Calculated properties

the study of adsorption in HSE06+D4 (starting from r²SCAN's structures) gives the Ga₆Mg₅O₁₄(110) surface in Cmc2₁, no. 36 (slab: large) an OH adsorption energy (HSE06+D4) of 0.00 eV.